Within HSE06, Y4GeSb2Te [P2/m] is found to have a calculated band-gap energy of 0.00 eV.